A complex of B replacing C and Be replacing Si in 4H-SiC in P6₃mc was studied in r²SCAN (remark: B_C–Be_Si can rearrange into a lower defect), where its metastable (0/+1) CTL above the VBM equals -0.14 eV and its metastable (−1/0) CTL above the VBM equals 0.21 eV. A complex of Ge replacing Ga and an O self-interstitial in β-Ga₂O₃ in C2/m was studied in HSE06, where its metastable (0/+1) CTL above the VBM equals 2.97 eV, its metastable (0/+1) CTL below the CBM equals 1.22 eV, its metastable (−1/0) CTL above the VBM equals 2.40 eV and its metastable (−1/0) CTL below the CBM equals 1.78 eV. An O self-interstitial in orthorhombic HfO₂ in Pca2₁ was studied in PBE0 (remark: the host may rearrange around O_i(+2)), where its metastable (+1/+2) CTL above the VBM equals 1.48 eV.